r2SCAN run on IrNi2Sn [P4/mmm] (remark: metallic, and in good metals electrons carry most of the heat) finished: bulk over shear modulus = 2.15, longitudinal sound speed = 5.12 km/s, transverse sound speed = 2.74 km/s, mean sound speed = 3.06 km/s, Debye temperature = 381 K, minimum lattice thermal conductivity = 1.0 W/(m K)
r2SCAN run on Sr3Pt2Ge4 [C2/m] (remark: metallic, and in good metals electrons carry most of the heat) finished: bulk over shear modulus = 1.94, longitudinal sound speed = 3.98 km/s, transverse sound speed = 2.20 km/s, mean sound speed = 2.45 km/s, Debye temperature = 251 K, minimum lattice thermal conductivity = 0.55 W/(m K)